First-principles data

Erbium incorporated on the zinc sublattice in Mg2SSe2Zn (space group Cmc2_1, No. 36) was studied in r²SCAN with HSE06 band edges (remark: further charges may be stable), where its unpaired electrons outside 4f shells (charge +1) equals 0.00 and its unpaired electrons outside 4f shells (charge 0) equals 1.
Within HSE06 hybrid DFT, Rb2Ag2F5 (space group P4/mmm) is found to have a calculated gap of one spin of 3.19 eV.